Task: estimate the PBEsol result for Fe4TaCa (#216).
Answer: conventional cell volume (24 atoms) 330.7 Å³